Calculated properties

Task: estimate the HSE06 hybrid DFT result for VAu4 in C2/m.
Answer: volume of the conventional unit cell (10 atoms) 172.2 Å³

Q: What does r2SCAN+U give for BaMnO2I in Cmcm?
A: The volume of the conventional unit cell is 485.0 Å³, the number of atoms in the cell is 20 and the volume per atom is 24.25 Å³.

Task: estimate the DFT-LDA result for Ba2LuTaO6 in Fm-3m.
Answer: volume of the conventional unit cell 568.8 Å³, number of formula units Z 4 and volume per atom 14.22 Å³

Q: What does r2SCAN+rVV10 give for In2HSe3I in Cm?
A: The volume of the conventional unit cell (Z = 4) is 813.4 Å³ and the volume per atom is 29.05 Å³.

Q: What does DFT-LDA give for 9R Cu?
A: The volume of the conventional unit cell (hexagonal axes, 9 atoms) is 98.56 Å³.

Q: What does PET-OMat-S+D3(BJ) (machine-learned potential) give for 1T-HfS2?
A: The volume of the conventional unit cell (3 atoms) is 64.49 Å³.

Task: estimate the r2SCAN meta-GGA result for Na3TlF6 in R-3.
Answer: volume of the conventional unit cell (hexagonal axes) 442.8 Å³ and number of atoms in the cell 30

Q: What does BLYP give for alpha-Bi2O3 in P21/c?
A: The volume of the conventional unit cell (Z = 4) is 373.2 Å³.

Task: estimate the optB88-vdW result for LiHgI3 in C2/m.
Answer: volume of the conventional unit cell (Z = 4) 732.0 Å³

Q: What does SevenNet-0 (machine-learned potential) give for CaHfGeO5 in C2/c?
A: The volume of the conventional unit cell is 436.0 Å³ and the number of atoms in the cell is 32.

Task: estimate the WC result for AuAg2In3 in Amm2.
Answer: volume of the conventional unit cell 242.3 Å³ and number of atoms in the cell 12

Q: What does DFT (PBEsol) give for Cu2PtO2 in C2/c?
A: The volume of the conventional unit cell is 243.1 Å³ and the number of formula units Z is 4.

Task: estimate the r2SCAN+rVV10 result for Y(BH4)Br2 in C2/c.
Answer: volume of the conventional unit cell (Z = 4) 530.9 Å³

Q: What does PET-MAD-S 1.6 (machine-learned potential) give for Ti4CdCu in Cmmm?
A: The volume of the conventional unit cell is 200.5 Å³ and the number of formula units Z is 2.

Q: What does MS-B86bl give for TaV3P2 in I4mm?
A: The volume of the conventional unit cell (12 atoms) is 160.9 Å³ and the volume per atom is 13.41 Å³.

Q: What does r2SCANh give for berthierite (FeSb2S4)?
A: The volume of the conventional unit cell (28 atoms) is 638.4 Å³.

Q: What does HSE06 hybrid DFT give for Ba2GdNbO6 in I4/m?
A: The volume of the conventional unit cell (Z = 2) is 305.4 Å³ and the volume per atom is 15.27 Å³.

Q: What does SevenNet-l3i5 (machine-learned potential) give for L12 Fe3Ga in Pm-3m?
A: The volume of the conventional unit cell (Z = 1) is 48.76 Å³ and the volume per atom is 12.19 Å³.

Q: What does r2SCAN+rVV10 give for MgV2Se4 in C2/m?
A: The volume of the conventional unit cell is 283.5 Å³ and the number of formula units Z is 2.

Q: What does HSE06 hybrid DFT give for C4H7BrClNS2 in Cc?
A: The volume of the conventional unit cell is 950.6 Å³ and the number of formula units Z is 4.

Q: What does DFT (PBEsol) give for FeCoNi in I4mm?
A: The volume of the conventional unit cell is 64.11 Å³ and the number of formula units Z is 2.

Task: estimate the MACE-MPA-0 (machine-learned potential) result for RhCuTe4 in P2/m.
Answer: volume of the conventional unit cell 155.4 Å³ and number of atoms in the cell 6

Task: estimate the SevenNet-0 (machine-learned potential) result for antifluorite Li2Te.
Answer: volume of the conventional unit cell (12 atoms) 275.3 Å³ and volume per atom 22.94 Å³

Task: estimate the HSE06 hybrid DFT result for Sr2HfS4 in Pbam.
Answer: volume of the conventional unit cell (Z = 2) 349.4 Å³

Q: What does r2SCAN meta-GGA give for CaTi2O4 in I4122?
A: The volume of the conventional unit cell (Z = 4) is 326.2 Å³.

Task: estimate the rev-vdW-DF2 result for tetragonal RbH2PO4.
Answer: volume of the conventional unit cell (Z = 4) 415.4 Å³ and volume per atom 12.98 Å³

Task: estimate the HSE12 result for Cd4Se3Te in Cmmm.
Answer: volume of the conventional unit cell 387.3 Å³ and number of formula units Z 2

Q: What does MACE-MPA-0 (machine-learned potential) give for NbRu2Pt in C2/m?
A: The volume of the conventional unit cell (Z = 2) is 121.8 Å³ and the volume per atom is 15.22 Å³.

Q: What does DFT (PBE) give for K2S2O7 in C2?
A: The volume of the conventional unit cell is 429.9 Å³, the number of formula units Z is 2 and the volume per atom is 19.54 Å³.

Q: What does HSE06 hybrid DFT give for MgZnPtO4 in Imma?
A: The volume of the conventional unit cell (28 atoms) is 307.2 Å³ and the volume per atom is 10.97 Å³.

Q: What does TPSS give for Na2HfAs2 in P-3m1?
A: The volume of the conventional unit cell is 116.1 Å³ and the number of atoms in the cell is 5.

Q: What does r2SCAN meta-GGA give for BaSr5Ni2O8 in C2?
A: The volume of the conventional unit cell is 510.4 Å³ and the number of formula units Z is 2.